Simulation summary

| Compound | Symmetry | System | Theory | Remark | Result |
|---|---|---|---|---|---|
| TiRhSr3O7 | I4mm, #107 | - | HSE06 | - | calculated single-spin-channel band gap 0.92 eV |
| LiAs | P21/c | - | r²SCAN | - | mean Li Bader volume 3.9 Å³; mean As Bader volume 32.3 Å³ |
| amorphous B12Co12Fe76 | - | - | r²SCAN | a learned potential made the glass; this method failed its lab check | lattice component of the thermal conductivity at 300 K 0.96 W/(m·K) |
| copper(II) arsenate | P-1, #2 | for T = 600 K | r²SCAN | - | median heat-carrier MFP 12 nm; κ-weighted median phonon speed 2.7 km/s; median relaxation time τ of the heat carriers 4.1 ps |